Calculated properties

formula  space group  system  theory  remark  result
C2/m Nb6C5(11-1) on P63/mmc Ta2AlC(0001)  -  -  r²SCAN+rVV10  -  work of interfacial separation 4.29 J/m^2; shortest interatomic distance across the interface 2.14 angstrom; work function of Nb<sub>6</sub>C<sub>5</sub> minus that of Ta<sub>2</sub>AlC -0.68 eV
SrHo<sub>2</sub>S<sub>4</sub>  Pnma  temp. 600 K  r²SCAN  -  median free path ℓ of the phonons that carry heat 17 nm; median phonon group velocity (heat-carrying modes) 2.2 km s⁻¹; median relaxation time τ of the heat carriers 5.7 ps
Hf<sub>4</sub>C<sub>2</sub>Se  R-3m  -  r²SCAN  -  unscreened intraband plasma energy 2.42 eV; minimum Drude plasma frequency over polarization directions 1.07 eV; lowest-energy plasmon 20.12 eV; solar absorptance α<sub>s</sub> (opaque) 51 %; luminous transmittance of a 10 nm thick film 35 %; width of the hyperbolic region 0.11 eV
Au<sub>7</sub>Cu<sub>2</sub>In<sub>2</sub>  Immm  -  MACE-MPA-0 (machine-learned potential)  -  bulk modulus 101 GPa
Y<sub>2</sub>Ge<sub>3</sub>N<sub>4</sub>  Imm2  -  r²SCAN  -  formation energy -0.74 eV atom⁻¹
Sc<sub>4</sub>GaAl<sub>3</sub>N<sub>8</sub>  R3m  lattice parameters set to Sc<sub>4</sub>InAl<sub>3</sub>N<sub>8</sub> values  DD-r²SCANH  -  calculated minimum vertical band gap 2.311 eV
amorphous SiYAlON (21.8 at.% Si, 13.9 at.% Y, 1.9 at.% Al, 53.1 at.% O and 9.4 at.% N)  -  -  r²SCAN+rVV10  a learned potential made the glass; this method failed its lab check; its conductivities tend to be low  Allen-Feldman thermal conductivity at 600 K 0.925 W/m-K
V<sub>7</sub>Pt  Im-3m  -  r²SCAN  -  V/N 13.3 Å^3/atom